Fe3CrN4 (Pc) by MACE-MPA-0 (machine-learned potential) => unit cell volume (16 atoms) 151.8 Å³, volume per atom 9.486 Å³
Rh3Lu2Ge (R-3m) by PBEsol => unit cell volume (hexagonal axes, Z = 3) 300.9 Å³
AgHg2InTeSe3 (Cm) by MS0 => unit cell volume (Z = 2) 477.8 Å³, volume per atom 29.87 Å³
Ti2SrPbO6 (Amm2) by PBE => unit cell volume (20 atoms) 273.1 Å³
AuCuBa4As2 (P4/mmm) by PBEsol => unit cell volume 241.6 Å³, number of atoms in the cell 8, volume per atom 30.19 Å³
boron arsenide (P63/mmc) by r2SCAN => unit cell volume 49.79 Å³, number of atoms in the cell 4, volume per atom 12.45 Å³
MoHfZr (I4mm) by r²SCAN-L => unit cell volume (Z = 2) 120.8 Å³
Be3Ni2Si (P31m) by r2SCAN => unit cell volume 167.2 Å³, number of formula units Z 3